Simulation summary

1. 24R-SiC, point defect P_C, under growth conditions most conducive to the defect, on the 3a site at (0, 0, 0.11): r2SCAN with HSE06 band edges formation energy with Fermi level at valence band top (charge +1) -0.07 eV, formation energy with Fermi level at valence band top (charge 0) 2.47 eV
2. C10H12N2OS2 [P-1]: r2SCAN+rVV10 shifted to the HSE06 gap computed onset above band gap 0.16 eV, onset of direct absorption at 10 per μm 3.27 eV, direct absorption at 589 nm 0.00 per μm, efficiency of an ideal solar cell 0.5 μm thick by direct absorption 2.4 %